We ran r²SCAN on largely disordered LuNi on top of amorphous ZrO₂, with 2 O/nm² at the interface (remark: a learned potential made the glass) and found that its Φm,vac (separated metal slab) is 3.201 eV and its unrelaxed work of separation is 4.668 J m-2.
When crystalline Mo₃Pb on top of amorphous HfSiO₄, with 7 O/nm² at the interface is calculated with r²SCAN (remark: a learned potential made the glass), the Φm,vac (separated metal slab) is 4.317 eV and the unrelaxed work of separation is 1.079 J m-2.
When crystalline HfC on top of amorphous ZrO₂, with 7 O/nm² at the interface is calculated with r²SCAN (remark: a learned potential made the glass), the Φm,vac (separated metal slab) is 5.291 eV.
We ran r²SCAN on Cu₃Mg on top of amorphous ZrO₂ (remark: a learned potential made the glass) and found that its Φm,vac (separated metal slab) is 3.58 eV and its unrelaxed work of separation is 2.13 J m-2.
When Mo₃Si on top of amorphous ZrO₂ is calculated with r²SCAN (remark: a learned potential made the glass), the Φm,vac (separated metal slab) is 4.053 eV and the unrelaxed work of separation is 2.452 J m-2.
When MnTi on top of amorphous Al₂O₃ is calculated with r²SCAN (remark: a learned potential made the glass), the Φm,vac (separated metal slab) is 3.412 eV and the unrelaxed work of separation is 3.141 J m-2.
When Co on top of amorphous HfO₂ is calculated with r²SCAN (remark: a learned potential made the glass), the Φm,vac (separated metal slab) is 4.31 eV and the unrelaxed work of separation is 2.12 J m-2.
When crystalline Mo3WN4 on amorphous ZrO2 with 2 O/nm² between them is calculated with r²SCAN (remark: a learned potential made the glass), the Φm,vac (separated metal slab) is 5.002 eV and the unrelaxed work of separation is 3.509 J m-2.
We ran r²SCAN on Ru₃Al on top of amorphous HfO₂ (remark: a learned potential made the glass) and found that its Φm,vac (separated metal slab) is 4.374 eV and its unrelaxed work of separation is 2.425 J m-2.
We ran r²SCAN on crystalline TaWN₂ on top of amorphous Al₂O₃, with 7 O/nm² at the interface (remark: a learned potential made the glass) and found that its Φm,vac (separated metal slab) is 5.920 eV.
When crystalline Zr3HfN4 on amorphous HfO2 with 7 O/nm² between them is calculated with r²SCAN (remark: a learned potential made the glass), the Φm,vac (separated metal slab) is 5.036 eV.
When AuZr on top of amorphous ZrO₂ is calculated with r²SCAN (remark: a learned potential made the glass), the Φm,vac (separated metal slab) is 3.464 eV and the unrelaxed work of separation is 3.421 J m-2.
We ran r²SCAN on largely disordered BeSr on top of amorphous Al₂O₃, with 7 O/nm² at the interface (remark: a learned potential made the glass) and found that its Φm,vac (separated metal slab) is 2.868 eV.
When Ba₃Sr on top of amorphous ZrO₂ is calculated with r²SCAN (remark: a learned potential made the glass), the Φm,vac (separated metal slab) is 2.402 eV.
When OsRe on top of amorphous HfO₂ is calculated with r²SCAN (remark: a learned potential made the glass), the Φm,vac (separated metal slab) is 4.73 eV and the unrelaxed work of separation is 2.34 J m-2.
We ran r²SCAN on Lu on top of amorphous ZrO₂ (remark: a learned potential made the glass) and found that its Φm,vac (separated metal slab) is 3.15 eV and its unrelaxed work of separation is 5.14 J m-2.
When Zn₃Pt on top of amorphous HfO₂ is calculated with r²SCAN (remark: a learned potential made the glass), the Φm,vac (separated metal slab) is 4.203 eV and the unrelaxed work of separation is 1.250 J m-2.
When crystalline Ta3NbN4 on amorphous ZrO2 with 4.5 O/nm² between them is calculated with r²SCAN (remark: a learned potential made the glass), the Φm,vac (separated metal slab) is 6.398 eV.